According to vdW-DF2, ZnBr3 (C2) (remark: doubtful: it relaxed to a cell whose proportions differ from the given one's by over 8%) has a cell volume V (16 atoms) of 546.5 Å³ and a volume per atom of 34.15 Å³.
At the r2SCAN level, Ti6V2C3N4 (I4/mmm) shows a cell volume V of 305.4 Å³, a number of atoms in the cell of 30 and a volume per atom of 10.18 Å³.
At the optB88-vdW level, HfTe (P63mc) shows a volume of the unit cell (Z = 2) of 113.2 Å³.
At the HSE06 level, Ba2LaRuO6 (R-3) shows a volume of the unit cell (hexagonal axes) of 465.4 Å³ and a number of atoms in the cell of 30.
According to r2SCAN, Mo3Mn3Ir3SiGe2 (Imm2) (remark: doubtful) has a unit cell volume (Z = 2) of 332.0 Å³.
According to r2SCAN, YRh2Zn3 (P6/mmm) has a cell volume V of 99.00 Å³ and a number of formula units Z of 1.
At the r2SCAN level, HfTi2Al4 (I4/mmm) shows a unit cell volume (14 atoms) of 237.3 Å³.
According to MACE-MPA-0 (machine-learned potential), Cd7Se2Te5 (C2/m) has a cell volume (28 atoms) of 772.9 Å³ and a volume per atom of 27.60 Å³.
According to PBEsol, VNbCN (P3m1) has a cell volume V of 38.58 Å³ and a number of atoms in the cell of 4.
At the PET-OMat-S (machine-learned potential) level, NiMn (R-3m) shows a unit cell volume (hexagonal axes, 6 atoms) of 64.48 Å³.
At the r²SCAN+rVV10 level, Li2BeSe2 (I-42d) shows a cell volume V of 333.6 Å³, a number of formula units Z of 4 and a volume per atom of 16.68 Å³.
At the SCAN+rVV10 level, SrPd2Pb2 (P4/nmm) shows a volume of the unit cell of 243.9 Å³ and a number of atoms in the cell of 10.
According to vdW-DF-cx, B2 MnZn (Pm-3m) has a unit cell volume (2 atoms) of 26.16 Å³.
According to r2SCAN, KTlZr2Te4 (R-3m) has a volume of the conventional unit cell (hexagonal axes) of 756.7 Å³ and a number of formula units Z of 3.
According to r²SCAN+U, CoCrO4H2 (P-3m1) has a unit-cell volume of 64.16 Å³ and a number of atoms in the cell of 8.
According to HSE12s, CaScS2 (R-3m) has a unit cell volume (hexagonal axes) of 237.0 Å³ and a number of formula units Z of 3.
At the r2SCAN level, Fe2RhAl4 (P2/m) shows a unit cell volume (Z = 1) of 98.70 Å³.
According to SevenNet-0 (machine-learned potential), K5AuCO (R3m) has a unit-cell volume (hexagonal axes, Z = 3) of 865.3 Å³.
At the PBEsol level, CsTaN2O8 (C2/m) shows a unit cell volume of 337.0 Å³ and a number of formula units Z of 2.
According to PBEsol, Pb2SSe (P4/mmm) has a volume of the conventional unit cell of 108.4 Å³ and a number of atoms in the cell of 4.
According to r2SCAN, Sc5Al2O2 (Imma) has a conventional cell volume (Z = 4) of 658.1 Å³.
At the HSEsol level, Ti5Re2Mo (Pmm2) shows a unit cell volume (Z = 1) of 124.3 Å³.
At the r²SCAN+rVV10 level, Cs5RbH6 (C2/m) shows a unit cell volume (24 atoms) of 726.7 Å³.
At the PBE level, YMg3 (Pm-3m) shows a cell volume V (4 atoms) of 101.8 Å³.